compound & space group & functional & field gradient Vzz (Ba) [×10²¹ V/m²] & field gradient's asymmetry (Ba) & quadrupole coupling size (Ba) [MHz] & highest NQR line (Ba) [MHz] & field gradient Vzz (Ca) [×10²¹ V/m²] & field gradient's asymmetry (Ca) \\
\hline
BaCaMgSbAs & Cmc21 & r2SCAN+rVV10 & -3.14 & 0.14 & 17.9 & 8.99 & 1.49 & 0.66 \\